Simulation summary

At the r²SCAN with HSE06 band edges level, a H interstitial (H(i)) in Ba2MgC6O6N6 (#148) (under the most favorable growth conditions for the defect) shows a defect formation energy E^f for a mid-gap Fermi level of 1.12 eV. According to r²SCAN with HSE06 band edges, a substitutional Mg impurity at the Al site (Mg(Al)) in BeAl2SiN4 (#121) (under the most favorable growth conditions for the defect) (remark: further charges may be stable) has a defect formation energy E^f for a mid-gap Fermi level of 1.75 eV. According to r²SCAN+rVV10 with HSE06 band edges, a Te antisite on the Se site (Te(Se)) in BaYCuTe2Se (#63) (under the most favorable growth conditions for the defect) has a defect formation energy E^f for a mid-gap Fermi level of 0.08 eV. According to r²SCAN+rVV10 with HSE06 band edges, an Al interstitial (Al(i)) in wurtzite aluminum antimonide (under the most favorable growth conditions for the defect) has a defect formation energy E^f for a mid-gap Fermi level of 2.13 eV. At the r²SCAN with HSE06 band edges level, a Hf interstitial (Hf(i)) in cubic hafnium pyrovanadate (#205) (under the most favorable growth conditions for the defect) (remark: further charges may be stable) shows a defect formation energy E^f for a mid-gap Fermi level of 0.62 eV. At the r²SCAN+rVV10 with HSE06 band edges level, a Ge antisite on the P site (Ge(P)) in Sr2AlGeP (#11) (under the most favorable growth conditions for the defect) shows a defect formation energy E^f for a mid-gap Fermi level of 0.89 eV. At the r²SCAN+rVV10 with HSE06 band edges level, an Ag antisite on the Cd site (Ag(Cd)) in AgCdInS3 (#8) (under the most favorable growth conditions for the defect) shows a defect formation energy E^f for a mid-gap Fermi level of 0.34 eV. According to r²SCAN with HSE06 band edges, a H interstitial (H(i)) in ordered Zr0.5Ti0.5O2 (#13) (under the most favorable growth conditions for the defect) has a defect formation energy E^f for a mid-gap Fermi level of 0.33 eV. According to r²SCAN with HSE06 band edges, a substitutional Li impurity at the Mg site (Li(Mg)) in Mg5CdS6 (#12) (Wyckoff position 4g (0, 0.33, 0), chemical potential limit giving the lowest defect formation energy) (remark: further charges may be stable) has a defect formation energy E^f for a mid-gap Fermi level of -0.30 eV. At the r²SCAN with HSE06 band edges level, an In antisite on the S site (In(S)) in roquesite (copper indium sulfide) (under the most favorable growth conditions for the defect) shows a defect formation energy E^f for a mid-gap Fermi level of 1.65 eV. According to r²SCAN+rVV10 with HSE06 band edges, interstitial Se in WSeS (P-6m2) (in the growth that favours it most) has a defect formation energy E^f for a mid-gap Fermi level of 3.97 eV. According to r²SCAN+rVV10 with HSE06 band edges, a substitutional N impurity at the S site (N(S)) in MgHg2S3 (#44) (Wyckoff site 2b, x = 0, y = 0.5, z = 0.27, growth conditions minimizing the defect formation energy) (remark: further charges may be stable) has a defect formation energy E^f for a mid-gap Fermi level of 3.55 eV.